[r2SCAN] intermetallic Ta3Nb3Sn2 [R32]: magnetic moment = 0.00 μB/formula unit
[WC] CsCl-type plutonium monotelluride: total magnetic moment per formula unit = 5.94 μB
[r²SCAN+U] orthorhombic CuGeO3 [Pmma]: total magnetic moment per formula unit = 0.00 μB
[LDA] niobium molybdenum rhenium sulfide NbMo2ReS8 [P-6m2]: total magnetic moment = 0.00 μB per formula unit
[r2SCAN] Se1 Te2 Zn3 [Cc]: magnetic moment = 0.00 μB per formula unit
[r²SCAN+rVV10] NiC6ON2H4Cl2 [P2/c]: total magnetic moment = 0.00 μB/formula unit
[r2SCAN] hafnium titanium nitride Hf2TiN3 [P63/mmc]: total spin moment = 0.00 μB per formula unit
[r2SCAN] cadmium beryllium oxide CdBeO2 [Pbca]: total magnetic moment = 0.00 μB per formula unit
[r²SCAN+U] AlVO4 [Cmm2]: magnetic moment = 0.00 μB per formula unit
[r2SCAN] intermetallic YHfPd6 [Fm-3m]: net moment = 0.00 μB/formula unit
[PBE] L12 TiRh3: magnetic moment per formula unit = 0.00 μB
[r2SCAN] Co2 Ge1 O6 Sr1 [P63/m]: net moment m per formula unit = 0.00 Bohr magnetons
[PBEsol] Ba1 Fe1 O6 Te1 [P312]: net magnetic moment = 2.00 μB per formula unit
[HSE06+D3] radon difluoride [P63/mmc]: net magnetic moment = 0.00 μB per formula unit
[PBEsol] intermetallic FeCo2Pd [P4/mmm]: total magnetic moment = 6.43 μB per formula unit
[r²SCAN+rVV10] Co3Ge [I4/mmm] (remark: another spin order may be lower): magnetic moment per formula unit = 3.77 μB
[r2SCAN] LuMnAl [Imma]: net magnetic moment = 0.00 μB per formula unit
[SOGGA11] Ca3V2O7 [I4/mmm]: total magnetic moment = 0.11 μB per formula unit
[PBEsol] intermetallic TiCo5 [F-43m] (remark: doubtful; another spin order may be lower): total spin moment per formula unit = 6.40 μB
[r²SCAN+D3] blue vitriol (CuSO4·5H2O): magnetic moment = 1.00 μB/formula unit
[PBEsol] lanthanum bismuth iron oxide LaBiFe2O6 [R32] (remark: another spin order may be lower): total spin moment = 6.03 μB/formula unit
[PBE] YVGe3 [Cmmm]: net magnetic moment = 0.00 μB per formula unit
[r2SCAN] N1 Sb1 Th1 Zn1 [P4/nmm]: magnetic moment = 0.00 μB per formula unit
[PBE] B4 N3 Ti5 [P-3m1]: total spin moment = 0.00 μB per formula unit